DFT results

| Crystal | Space group | System | Theory | V/N [Å³ per atom] |
|---|---|---|---|---|
| NaGaCl3Br | Cm, No. 8 | ordered Cm structure with 50% unlike-atom pairs | DFT-r2SCAN | 30 |